First-principles data

r²SCAN predicts that LiAu3ZrTe4 (lithium gold zirconium telluride) (No. 215) has a r2SCAN gap without the coupling of 1.16 eV.

r²SCAN predicts that Sr2CuZn2P3 (strontium copper zinc phosphide) (No. 194) has a r2SCAN gap without the coupling of 0.36 eV.

r²SCAN predicts that IrSbTe (No. 198) has a r2SCAN gap without the coupling of 0.92 eV.

r²SCAN predicts that GeLi2O10SiV2 (No. 6) has a r2SCAN gap without the coupling of 2.37 eV.

r²SCAN gives MgO13Te6 (No. 148) a r2SCAN gap without the coupling of 3.51 eV.

r²SCAN gives LiIrTl2H6 (lithium iridium thallium hydride) (No. 164) a r2SCAN gap without the coupling of 2.13 eV.

r²SCAN gives As2Bi24O41 (No. 16) a r2SCAN gap without the coupling of 2.12 eV.